DFT results

[r²SCAN] ScNiGa2 [Cmcm]: rms vibrational amplitude of Ga in the a direction at 298 K = 0.080 Å, b-axis RMS displacement of Ga at 298 K = 0.085 Å, Ga c-axis RMS displacement at 298 K = 0.070 Å
[r²SCAN] Pr2SiO4(CN2) [P-1]: rms vibrational amplitude of N in the a direction at 298 K = 0.082 Å, b-axis RMS displacement of N at 298 K = 0.097 Å, N c-axis RMS displacement at 298 K = 0.145 Å
[r2SCAN+U] NiPt(BO3)2 [R-3]: O c-axis RMS displacement at 298 K = 0.079 Å, O RMS displacement ⊥ c at 298 K = 0.062 Å
[r2SCAN+rVV10] Li3(TeO3)(OH) [P21/m]: rms vibrational amplitude of Te in the a direction at 298 K = 0.094 Å, b-axis RMS displacement of Te at 298 K = 0.095 Å, Te c-axis RMS displacement at 298 K = 0.098 Å, rms vibrational amplitude of O in the a direction at 298 K = 0.102 Å, b-axis RMS displacement of O at 298 K = 0.102 Å, O c-axis RMS displacement at 298 K = 0.129 Å
[r²SCAN] Zr9Mo4Fe [P63/mmc]: Zr c-axis RMS displacement at 298 K = 0.087 Å, Zr RMS displacement ⊥ c at 298 K = 0.083 Å, Mo c-axis RMS displacement at 298 K = 0.074 Å, Mo RMS displacement ⊥ c at 298 K = 0.074 Å, Fe c-axis RMS displacement at 298 K = 0.082 Å, Fe RMS displacement ⊥ c at 298 K = 0.091 Å
[r²SCAN] ordered Sr0.5Ca0.5F2 [I41/amd]: Sr c-axis RMS displacement at 298 K = 0.080 Å, Sr RMS displacement ⊥ c at 298 K = 0.079 Å, Ca c-axis RMS displacement at 298 K = 0.083 Å, Ca RMS displacement ⊥ c at 298 K = 0.083 Å, F c-axis RMS displacement at 298 K = 0.099 Å, F RMS displacement ⊥ c at 298 K = 0.098 Å
[r2SCAN+U] Zn2Fe3RhO8 [R-3m]: O c-axis RMS displacement at 298 K = 0.069 Å, O RMS displacement ⊥ c at 298 K = 0.072 Å
[r2SCAN+rVV10] CsGdMnSe3 [Cmcm]: rms vibrational amplitude of Mn in the a direction at 298 K = 0.106 Å, b-axis RMS displacement of Mn at 298 K = 0.134 Å, Mn c-axis RMS displacement at 298 K = 0.102 Å, rms vibrational amplitude of Se in the a direction at 298 K = 0.104 Å, b-axis RMS displacement of Se at 298 K = 0.118 Å, Se c-axis RMS displacement at 298 K = 0.106 Å
[r²SCAN] Zn3FeCr8S16 [R3m]: Zn c-axis RMS displacement at 298 K = 0.088 Å, Zn RMS displacement ⊥ c at 298 K = 0.088 Å, Fe c-axis RMS displacement at 298 K = 0.085 Å, Fe RMS displacement ⊥ c at 298 K = 0.083 Å, Cr c-axis RMS displacement at 298 K = 0.073 Å, Cr RMS displacement ⊥ c at 298 K = 0.074 Å
[r²SCAN] La2ScTaO7 [Imma]: rms vibrational amplitude of Ta in the a direction at 298 K = 0.056 Å, b-axis RMS displacement of Ta at 298 K = 0.063 Å, Ta c-axis RMS displacement at 298 K = 0.057 Å, rms vibrational amplitude of O in the a direction at 298 K = 0.081 Å, b-axis RMS displacement of O at 298 K = 0.080 Å, O c-axis RMS displacement at 298 K = 0.080 Å
[r2SCAN+U] CaMg30VO32 [P4/mmm]: Ca c-axis RMS displacement at 298 K = 0.056 Å, Ca RMS displacement ⊥ c at 298 K = 0.056 Å, Mg c-axis RMS displacement at 298 K = 0.064 Å, Mg RMS displacement ⊥ c at 298 K = 0.064 Å, V c-axis RMS displacement at 298 K = 0.054 Å, V RMS displacement ⊥ c at 298 K = 0.053 Å
[r²SCAN] CuCd2InS4 [I-42m]: Cu c-axis RMS displacement at 298 K = 0.139 Å, Cu RMS displacement ⊥ c at 298 K = 0.138 Å, Cd c-axis RMS displacement at 298 K = 0.121 Å, Cd RMS displacement ⊥ c at 298 K = 0.126 Å, In c-axis RMS displacement at 298 K = 0.107 Å, In RMS displacement ⊥ c at 298 K = 0.109 Å
[r²SCAN] Ti2PbC MAX phase: Ti c-axis RMS displacement at 298 K = 0.060 Å, Ti RMS displacement ⊥ c at 298 K = 0.065 Å, Pb c-axis RMS displacement at 298 K = 0.066 Å, Pb RMS displacement ⊥ c at 298 K = 0.076 Å, C c-axis RMS displacement at 298 K = 0.071 Å, C RMS displacement ⊥ c at 298 K = 0.066 Å
[r²SCAN] NaLi2Ba3H9 [P-3m1]: H c-axis RMS displacement at 298 K = 0.172 Å, H RMS displacement ⊥ c at 298 K = 0.171 Å
[r²SCAN] RbCu3S2 [C2/m]: rms vibrational amplitude of S in the a direction at 298 K = 0.102 Å, b-axis RMS displacement of S at 298 K = 0.118 Å, S c-axis RMS displacement at 298 K = 0.121 Å
[r²SCAN] Al2SeO6 [Pnnm]: rms vibrational amplitude of Al in the a direction at 298 K = 0.061 Å, b-axis RMS displacement of Al at 298 K = 0.054 Å, Al c-axis RMS displacement at 298 K = 0.056 Å, rms vibrational amplitude of Se in the a direction at 298 K = 0.055 Å, b-axis RMS displacement of Se at 298 K = 0.043 Å, Se c-axis RMS displacement at 298 K = 0.046 Å
[r2SCAN+rVV10] PdSe6Br2 [P-1]: rms vibrational amplitude of Pd in the a direction at 298 K = 0.150 Å, b-axis RMS displacement of Pd at 298 K = 0.126 Å, Pd c-axis RMS displacement at 298 K = 0.126 Å, rms vibrational amplitude of Se in the a direction at 298 K = 0.172 Å, b-axis RMS displacement of Se at 298 K = 0.138 Å, Se c-axis RMS displacement at 298 K = 0.133 Å
[r²SCAN] Ba2(C3O3N3)(OCN) [P-1]: rms vibrational amplitude of O in the a direction at 298 K = 0.108 Å, b-axis RMS displacement of O at 298 K = 0.111 Å, O c-axis RMS displacement at 298 K = 0.152 Å, rms vibrational amplitude of N in the a direction at 298 K = 0.106 Å, b-axis RMS displacement of N at 298 K = 0.105 Å, N c-axis RMS displacement at 298 K = 0.139 Å
[r²SCAN] tetragonal CaFeAsF: Ca c-axis RMS displacement at 298 K = 0.100 Å, Ca RMS displacement ⊥ c at 298 K = 0.089 Å, Fe c-axis RMS displacement at 298 K = 0.093 Å, Fe RMS displacement ⊥ c at 298 K = 0.083 Å, As c-axis RMS displacement at 298 K = 0.087 Å, As RMS displacement ⊥ c at 298 K = 0.083 Å
[r²SCAN] ordered Ga0.5Al0.5N [Pmc21]: rms vibrational amplitude of Ga in the a direction at 298 K = 0.056 Å, b-axis RMS displacement of Ga at 298 K = 0.056 Å, Ga c-axis RMS displacement at 298 K = 0.057 Å, rms vibrational amplitude of Al in the a direction at 298 K = 0.056 Å, b-axis RMS displacement of Al at 298 K = 0.056 Å, Al c-axis RMS displacement at 298 K = 0.058 Å
[r²SCAN] Li5AlS4 [P21/m]: rms vibrational amplitude of S in the a direction at 298 K = 0.105 Å, b-axis RMS displacement of S at 298 K = 0.110 Å, S c-axis RMS displacement at 298 K = 0.113 Å
[r²SCAN] SrAl4 [I4/mmm]: Sr c-axis RMS displacement at 298 K = 0.110 Å, Sr RMS displacement ⊥ c at 298 K = 0.096 Å, Al c-axis RMS displacement at 298 K = 0.092 Å, Al RMS displacement ⊥ c at 298 K = 0.109 Å
[r²SCAN] YNiAl4Ge2 [R-3m]: Ge c-axis RMS displacement at 298 K = 0.075 Å, Ge RMS displacement ⊥ c at 298 K = 0.075 Å
[r²SCAN] BiRhTiO6 [P312]: O c-axis RMS displacement at 298 K = 0.091 Å, O RMS displacement ⊥ c at 298 K = 0.079 Å
[r2SCAN+rVV10] CuSn2As3 [Cc]: rms vibrational amplitude of As in the a direction at 298 K = 0.103 Å, b-axis RMS displacement of As at 298 K = 0.102 Å, As c-axis RMS displacement at 298 K = 0.104 Å
[r²SCAN] Ba2LaPaO6 [P21/c]: rms vibrational amplitude of Ba in the a direction at 298 K = 0.093 Å, b-axis RMS displacement of Ba at 298 K = 0.099 Å, Ba c-axis RMS displacement at 298 K = 0.095 Å, rms vibrational amplitude of La in the a direction at 298 K = 0.073 Å, b-axis RMS displacement of La at 298 K = 0.072 Å, La c-axis RMS displacement at 298 K = 0.075 Å
[r²SCAN] YBiO4 [P2/c]: rms vibrational amplitude of Y in the a direction at 298 K = 0.067 Å, b-axis RMS displacement of Y at 298 K = 0.068 Å, Y c-axis RMS displacement at 298 K = 0.070 Å, rms vibrational amplitude of Bi in the a direction at 298 K = 0.062 Å, b-axis RMS displacement of Bi at 298 K = 0.071 Å, Bi c-axis RMS displacement at 298 K = 0.069 Å
[r²SCAN] SrScSi4N7 [P63mc]: N c-axis RMS displacement at 298 K = 0.066 Å, N RMS displacement ⊥ c at 298 K = 0.070 Å
[r2SCAN+rVV10] LaScTe3 [Pnma]: rms vibrational amplitude of Te in the a direction at 298 K = 0.104 Å, b-axis RMS displacement of Te at 298 K = 0.108 Å, Te c-axis RMS displacement at 298 K = 0.114 Å
[r2SCAN+U] Sr3CoTi2O9 [P-3m1]: Sr c-axis RMS displacement at 298 K = 0.076 Å, Sr RMS displacement ⊥ c at 298 K = 0.076 Å, Co c-axis RMS displacement at 298 K = 0.048 Å, Co RMS displacement ⊥ c at 298 K = 0.048 Å, Ti c-axis RMS displacement at 298 K = 0.060 Å, Ti RMS displacement ⊥ c at 298 K = 0.061 Å
[r²SCAN] K2NiP2 [Cmcm]: rms vibrational amplitude of P in the a direction at 298 K = 0.117 Å, b-axis RMS displacement of P at 298 K = 0.131 Å, P c-axis RMS displacement at 298 K = 0.116 Å
[r²SCAN] BaCuF5 [Immm]: rms vibrational amplitude of F in the a direction at 298 K = 0.133 Å, b-axis RMS displacement of F at 298 K = 0.132 Å, F c-axis RMS displacement at 298 K = 0.147 Å